Calculated properties

Fr8Br4Cl3 [C2/m]
functional: r²SCAN+rVV10
energy above hull: 67 meV/atom
density: 4.82 g/cm³
formation energy with spin-orbit coupling: -1.903 eV/atom

DySbI6 [C2]
functional: r²SCAN+rVV10
remark: 4f levels left out
energy above hull: 3 meV/atom
density: 5.17 g/cm³
formation energy with spin-orbit coupling: -0.969 eV/atom

K3Tl2CaO6 [C2/m]
functional: r²SCAN
energy above hull: 64 meV/atom
cohesive energy: 3.61 eV/atom
density: 5.79 g/cm³
formation energy with spin-orbit coupling: -1.444 eV/atom

Cs4PuF10 [C2/m]
functional: r²SCAN+U
energy above hull: 22 meV/atom
density: 4.71 g/cm³